r²SCAN predicts that NiAl has a volume change on forming from the elements of -11.2 %, a heat of formation of -130.6 kJ/mol, an energy above competing phases of -11.0 kJ/mol, a Young's modulus of 219 GPa, a bulk modulus of 177 GPa and a shear modulus of 85 GPa.
r²SCAN predicts that Cu6Sn5:Ni,Al (4 Ni_Cu per 12 Cu sites, 5 Al_Sn per 10 Sn sites) (remark: it fails the test of stability) has a volume change on forming from the elements of -2.69 %, a heat of formation of -0.1923 eV/atom and an energy above competing phases of 0.1140 eV/atom.
r²SCAN gives the Ni3Sn4 crystal a volume change on forming from the elements of -12.47 %, a heat of formation of -165.48 kJ/mol and an energy above competing phases of -7.56 kJ/mol.
r²SCAN predicts that Au5Sn:Fe,Zn (2 Fe_Au per 20 Au sites, 1 Zn_Sn per 4 Sn sites) has a volume change on forming from the elements of -2.48 %, a heat of formation of -0.000783 eV/atom and an energy above competing phases of 0.073 eV/atom.
r²SCAN predicts that AuSn with Fe on 1 of 10 Au sites and Pb on 2 of 10 Sn sites has a volume change on forming from the elements of 2.10 %, a heat of formation of -0.130 eV/atom and an energy above competing phases of 0.036 eV/atom.
r²SCAN predicts that AgIn with 2 of 10 Ag atoms replaced by Zn (remark: it fails the test of stability) has a volume change on forming from the elements of -3.63 %, a heat of formation of 0.0243 eV/atom and an energy above competing phases of 0.068 eV/atom.
r²SCAN predicts that PtSn4:Zn,Al (1 Zn_Pt per 4 Pt sites, 3 Al_Sn per 16 Sn sites) (remark: it fails the test of stability) has a volume change on forming from the elements of -1.75 %, a heat of formation of -0.234 eV/atom and an energy above competing phases of 0.11 eV/atom.
r²SCAN predicts that Au3In2 has a volume change on forming from the elements of 0.810 %, a heat of formation of -104.0 kJ/mol and an energy above competing phases of -3.55 kJ/mol.
r²SCAN gives AuSn:Pd,Pb (3 Pd_Au per 10 Au sites, 2 Pb_Sn per 10 Sn sites) a volume change on forming from the elements of -0.351 %, a heat of formation of -0.283 eV/atom and an energy above competing phases of 0.00059 eV/atom.
r²SCAN gives the AuSn2 crystal a volume change on forming from the elements of 1.76 %, a heat of formation of -49.5 kJ/mol, an energy above competing phases of -12.3 kJ/mol, a Young's modulus of 70.4 GPa, a bulk modulus of 67 GPa and a shear modulus of 27 GPa.
r²SCAN gives Ni3Al with 7 of 15 Ni atoms replaced by Cu a volume change on forming from the elements of -6.80 %, a heat of formation of -0.351 eV/atom and an energy above competing phases of 0.019 eV/atom.
r²SCAN predicts that Ag3Sn:Zn,Pb (4 Zn_Ag per 18 Ag sites, 1 Pb_Sn per 6 Sn sites) (remark: it fails the test of stability) has a volume change on forming from the elements of -3.46 %, a heat of formation of 0.0366 eV/atom and an energy above competing phases of 0.055 eV/atom.